DFT results

- P63/mmc MoSe2(0001) on I4/mcm TlInSe2(110): r2SCAN+rVV10 work of separation 0.260 J/m², shortest distance across 3.54 Å, interface dipole 0.162 eV
- TiRu(110) (Pm$\bar{3}$m)/Si$_{3}$Ge(112) (P$\bar{4}$m2) [diamond structure (110)] stack: r2SCAN+rVV10 (remark: this method failed a lab check: work of separation) work of separation 3.81 J/m²
- In(101) (I4/mmm)/YB$_{2}$(10$\bar{1}$0) (P6/mmm) stack, lattice match 3: r2SCAN+rVV10 work of separation 2.28 J/m², shortest distance across 2.34 Å, contact potential -0.972 eV
- SmSI(0001) (R$\bar{3}$m)/SnSe$_{2}$(0001) (P$\bar{3}$m1) stack: r2SCAN+rVV10 work of separation 0.190 J/m², shortest distance across 3.76 Å, interface dipole -0.0747 eV
- GaN(110) (F$\bar{4}$3m)/LaAlO$_{3}$(10$\bar{1}$4) (R$\bar{3}$c) stack: r2SCAN+rVV10 work of separation 2.26 J/m², shortest distance across 1.86 Å, interface dipole 0.88 eV
- Ni$_{3}$Sn$_{4}$(20$\bar{1}$) (C2/m)/NbAu$_{2}$(11$\bar{2}$0) (P6/mmm) stack: r2SCAN+rVV10 work of separation 2.78 J/m², shortest distance across 2.54 Å, contact potential -0.75 eV
- I4/mmm Cs2HgO2(001) on Pm-3m SrZrO3(100), fit 4: r2SCAN+rVV10 work of separation 0.500 J/m², shortest distance across 2.08 Å, interface dipole -2.05 eV
- P4/mmm FePd(001) on Fm-3m NbC(100): r2SCAN+rVV10 work of separation 3.40 J/m², shortest distance across 1.95 Å, contact potential 0.494 eV
- CoSn$_{2}$(101) (I4/mcm)/BaNb$_{4}$O$_{6}$(001) (P4/mmm) stack: r2SCAN+rVV10 work of separation 0.91 J/m², shortest distance across 2.32 Å, contact potential 1.30 eV
- CoSi(111) (P2$_{1}$3)/SmSI(0001) (R$\bar{3}$m) stack: r2SCAN+rVV10 (remark: this method failed a lab check: work of separation) work of separation 0.47 J/m²
- P-4m2 HgCdTe2(001) [zincblende (100)] on Pm-3m SrZrO3(100): r2SCAN+rVV10 work of separation 0.50 J/m², shortest distance across 2.32 Å, interface dipole 1.41 eV
- AlGaN$_{2}$(010) (Pmc2$_{1}$) [wurtzite (10-10)]/ZnP$_{2}$(001) (P4$_{3}$2$_{1}$2) stack: r2SCAN+rVV10 work of separation 1.72 J/m², shortest distance across 1.97 Å, interface dipole 0.16 eV
- NiAl(110) on TiSi(210) (FeB structure): r2SCAN+rVV10 work of separation 3.00 J/m², work of adhesion (at most twice the metal's surface energy) 3.00 J/m², contact angle 60 degrees, spacing 1.74 Å
- TiAl$_{3}$(112) (I4/mmm)/RuO$_{2}$(100) (P4$_{2}$/mnm) stack: r2SCAN+rVV10 work of separation 4.62 J/m², shortest distance across 1.76 Å, contact potential -1.60 eV
- P63/mmc WSe2(0001) on I-42m Cu2CdGeTe4(110): r2SCAN+rVV10 work of separation 0.22 J/m², shortest distance across 2.47 Å, interface dipole -0.59 eV
- Ibam SiSe2(110) on P212121 BaSiO3(001): r2SCAN+rVV10 work of separation 0.280 J/m², shortest distance across 2.76 Å, interface dipole 0.367 eV